According to HSE06, migration of the sodium interstitial in HfSiO<sub>4</sub> (zircon-type, +1 charge state) (remark: this method missed its lab check) has a migration barrier (along [0 0 1]) of 0.17 eV.

According to r2SCAN+rVV10, monoclinic C<sub>13</sub>H<sub>13</sub>ClFNO<sub>6</sub> (P2<sub>1</sub>) has a mean Bader basin volume (C) of 8.9 Å³, a mean Bader basin volume (H) of 6.1 Å³, a mean Bader basin volume (O) of 15.8 Å³, a mean Bader basin volume (N) of 6.6 Å³, a mean Bader basin volume (Cl) of 29.7 Å³ and a mean Bader basin volume (F) of 14.0 Å³.

According to r²SCAN, orthorhombic TiFeKS<sub>3</sub> (Cmcm) has a calculated band gap of 0.16 eV.

At the SevenNet-0 (machine-learned potential) level, rhombohedral Ga<sub>6</sub>Y<sub>2</sub>La (R-3m) shows a formation energy of -0.68 eV/atom.

According to r²SCAN, orthorhombic Mo<sub>3</sub>HoB<sub>7</sub> (Pnma) has a permittivity at 633 nm (ε1) of 5.7 and a permittivity at 633 nm (ε2) of 22.

At the r²SCAN level, CuPt-ordered GaInP<sub>2</sub> (600 K) shows a frequency below which heat is carried (50%) of 58 cm-1 and a frequency below which heat is carried (90%) of 100 cm-1.

At the r²SCAN level, orthorhombic LiMg<sub>3</sub>P<sub>3</sub>O<sub>11</sub> (Pnma) shows an elastic constant (C11) of 152 GPa, an elastic constant (C12) of 66.8 GPa, an elastic constant (C13) of 55.0 GPa, an elastic constant (C22) of 224 GPa, an elastic constant (C23) of 51.5 GPa and an elastic constant (C33) of 133 GPa.

According to r²SCAN, monoclinic AlMg<sub>11</sub>La (C2/m) has a permittivity at 633 nm (ε1) of -24 and a permittivity at 633 nm (ε2) of 21.

At the Boltzmann transport with scattering in proportion to the density of states (r2SCAN's bands fitted to HSE06's, with spin-orbit coupling) level, LaRhSe3 (Pnma) (temperature: 600, bands: hse06) shows a Seebeck coefficient without doping at 600 K, with scattering in proportion to the density of states of 482 μV/K.

At the r²SCAN level, rhombohedral Ni<sub>17</sub>Zr<sub>2</sub> (R-3m) shows a magnetic moment of 0.38 μB/atom.

At the r²SCAN level, monoclinic TaNpBa<sub>2</sub>O<sub>6</sub> (C2/m) shows a volume of 15.8 Å³/atom.

According to HSE06, cubic Pb<sub>4</sub>SO<sub>3</sub> (P-43m) has a calculated smallest direct gap of 0.642 eV.

According to r2SCAN+SOC, TaPtGa (F-43m) (remark: The undoped crystal's own electrons and holes change the coefficient by 10 μV/K or more up to 10¹⁸ per cm³ at 900 K, and the second set's often at heavier doping and lower temperature too. Those values hang on the gap, and on giving electrons and holes the same relaxation time. HSE06 gives these bands a gap of 1.49 eV) has a undoped carriers of each sign (600 K) of 2.3e+15 per cm³ and a undoped carriers of each sign (900 K) of 1.8e+17 per cm³.

At the r²SCAN level, cubic Mn<sub>2</sub>NbTa (Fm-3m) shows a calculated band gap with spin-orbit coupling of 0.00 eV.

At the r²SCAN level, triclinic WNbInN<sub>4</sub> (P-1) shows a magnetic moment of 0.00 μB/atom.

According to MS-PBEl, a (100)-oriented orthorhombic Al<sub>5</sub>AsSb<sub>4</sub> surface (Imm2) (d<sub>slab</sub> = 6.4 Å) has a surface electron affinity of 4.85 eV.